Simulation summary

Task: estimate the Slack's formula on r2SCAN's elastic constants result for beta-platinum dioxide.
Answer: κL (Slack, 300 K) 11.6 W/m·K

Task: estimate the Slack's formula on r2SCAN+rVV10's elastic constants result for NaAgO₂ (Pnma).
Answer: κL (Slack, 300 K) 2.1 W/m·K

Task: estimate the Slack's formula on r2SCAN's elastic constants result for BiScO₄ (Cmmm).
Answer: κL (Slack, 300 K) 13.4 W/m·K

Q: What does Slack's formula on r2SCAN's elastic constants give for K4MgZnO4 (I222)?
A: The κL (Slack, 300 K) is 0.9 W/m·K.